Simulation summary

Pt4Pd4Hf [I4/mmm] by DFT-r2SCAN => field gradient's asymmetry (Hf) 0.00, field gradient Vzz (Pd) 2.66 ×10²¹ V/m², field gradient's asymmetry (Pd) 0.60
LiLuCu2As2 [P-3m1] by DFT-r2SCAN => field gradient's asymmetry (Cu) 0.00, quadrupole coupling size (Cu) 14.1 MHz, highest NQR line (Cu) 7.05 MHz, field gradient Vzz (As) -0.75 ×10²¹ V/m², field gradient's asymmetry (As) 0.00, quadrupole coupling size (As) 5.62 MHz
Ir3HfBa4O12 [R-3m] by DFT-r2SCAN => field gradient's asymmetry (Hf) 0.00
Ba8AsN2 [C2/m] by r2SCAN+rVV10 => field gradient's asymmetry (As) 0.49, field gradient's asymmetry (N) 0.14
Ga2Au2ZrLa [P-6m2] by DFT-r2SCAN => field gradient's asymmetry (Ga) 0.00, quadrupole coupling size (Ga) 27.3 MHz, highest NQR line (Ga) 13.7 MHz
Zn2Au4CuY [R-3m] by DFT-r2SCAN => field gradient's asymmetry (Y) 0.00, field gradient Vzz (Cu) 0.77 ×10²¹ V/m², field gradient's asymmetry (Cu) 0.00, quadrupole coupling size (Cu) 4.08 MHz, highest NQR line (Cu) 2.04 MHz
ordered In0.25Al0.75Sb [P-43m] by r2SCAN+rVV10 => field gradient's asymmetry (Sb) 0.00, quadrupole coupling size (Sb) 35.9 MHz, highest NQR line (Sb) 10.8 MHz